Calculated properties

amorphous Ti–O (33.3 at.% Ti and 66.7 at.% O), aluminum at the titanium position, averaged over sites by HSE06 hybrid DFT (remark: this method failed its lab check; a learned potential made the glass) -> transition level ε(0/−) measured from the VBM 1.00 eV, transition level ε(0/−) measured down from the CBM 3.24 eV
stibioclaudetite (SbAsO3) (P21/c), N on O's site, site 4e at 0.35 0.64 0.45 by HSE06 hybrid DFT -> transition level ε(0/−) measured from the VBM 1.28 eV, transition level ε(0/−) measured down from the CBM 3.22 eV
B2CS (I-42d), C on B's site by r2SCAN with HSE06 band edges (remark: further charges may be stable) -> transition level ε(+/−) measured from the VBM 1.69 eV, transition level ε(+/−) measured down from the CBM 0.54 eV
amorphous ZrO2, interstitial Mg, mean over sites by HSE06 hybrid DFT (remark: this method failed its lab check; a learned potential made the glass; the carrier often lies away from the defect) -> transition level ε(2+/+) measured from the VBM 4.36 eV, transition level ε(2+/+) measured down from the CBM 0.85 eV, transition level ε(+/0) measured from the VBM 4.57 eV, transition level ε(+/0) measured down from the CBM 0.64 eV
orthorhombic CaKF₃ (Pnma), sulfur at the fluorine position, crystallographic site 8d, x/a = 0.21, y/b = 0.54, z/c = 0.71 by HSE06 hybrid DFT (remark: further charges may be stable) -> transition level ε(3+/2+) measured from the VBM 2.52 eV, transition level ε(3+/2+) measured down from the CBM 6.44 eV, transition level ε(2+/+) measured from the VBM 2.73 eV, transition level ε(2+/+) measured down from the CBM 6.23 eV, transition level ε(+/0) measured from the VBM 3.56 eV, transition level ε(+/0) measured down from the CBM 5.40 eV
Zn₂SrAs₂ (P3̄m1), lithium at the zinc position by HSE06 hybrid DFT -> transition level ε(0/−) measured from the VBM 0.01 eV, transition level ε(0/−) measured down from the CBM 1.13 eV
ZnBa₂Sb₂ (Ibam), interstitial barium by r2SCAN+rVV10 with HSE06 band edges (remark: further charges may be stable) -> transition level ε(2+/+) measured from the VBM 0.70 eV, transition level ε(2+/+) measured down from the CBM 0.10 eV
alpha′-Ga₂S₃ (Cc), tin at the gallium position, 4a (0, 0.07, 0) by HSE06 hybrid DFT -> transition level ε(+/0) measured from the VBM 1.86 eV, transition level ε(+/0) measured down from the CBM 1.09 eV, transition level ε(0/−) measured from the VBM 1.95 eV, transition level ε(0/−) measured down from the CBM 1.00 eV
ZnBeSi₂As₄ (I4̄), interstitial hydrogen by HSE06 hybrid DFT -> transition level ε(+/−) measured from the VBM 0.89 eV, transition level ε(+/−) measured down from the CBM 0.87 eV
Ag₂PSe₃ (P2₁2₁2₁), sulfur at the selenium position, 4a (0.24, 0.2, 0.79) by r2SCAN with HSE06 band edges (remark: further charges may be stable) -> transition level ε(0/2−) measured from the VBM 1.75 eV, transition level ε(0/2−) measured down from the CBM 0.12 eV
In₂Sr₂O₅ (C2/m), lithium at the strontium position by DD-RSH-CAM (remark: further charges may be stable) -> transition level ε(0/−) measured from the VBM 1.77 eV, transition level ε(0/−) measured down from the CBM 2.41 eV
NdKS₂ (R3̄m), sulfur vacancy by r2SCAN+rVV10 with HSE06 band edges (remark: further charges may be stable; 4f levels left out) -> transition level ε(2+/+) measured from the VBM 1.89 eV, transition level ε(2+/+) measured down from the CBM 1.24 eV, transition level ε(+/0) measured from the VBM 2.92 eV, transition level ε(+/0) measured down from the CBM 0.21 eV